Simulation summary

Q: What does rVV10 give for VS2 (R3m) (remark: other calculations of this phase find no net moment)?
A: The net moment per formula unit is 0.86 μB.

Task: estimate the PBEsol result for K3Sc2V3O12 (Ia-3d).
Answer: net moment per formula unit 0.00 μB

Task: estimate the r2SCAN result for GdBC (Cmmm).
Answer: net moment per formula unit 7.18 μB

Task: estimate the PBEsol result for CoAu3Ni3 (Imm2) (remark: another spin order may be lower).
Answer: net moment per formula unit 3.08 μB

Task: estimate the r2SCAN+D3 result for lacunar spinel GaNb4S8.
Answer: net moment per formula unit 0.00 μB

Task: estimate the rev-vdW-DF2 result for SrBiO2Cl (Cmcm).
Answer: net moment per formula unit 0.00 μB

Q: What does HSE06 give for Cs2NiFeO4 (P-1)?
A: The net moment per formula unit is 0.00 μB.

Q: What does WC give for Hf6Fe5Co (Immm) (remark: other calculations of this phase find no net moment)?
A: The net moment per formula unit is 1.30 μB.

Q: What does r2SCAN give for HfCoSn (P-62m)?
A: The net moment per formula unit is 0.00 μB.

Q: What does r2SCAN give for Nd2InAl (P4/mmm) (remark: another spin order may be lower)?
A: The net moment per formula unit is 7.13 μB.

Q: What does r2SCAN+rVV10 give for SnSiF6 (R-3m)?
A: The net moment per formula unit is 0.00 μB.

Task: estimate the r2SCAN result for KCoH3 (P63/mmc) (remark: the magnetic order is undecided).
Answer: net moment per formula unit 0.00 μB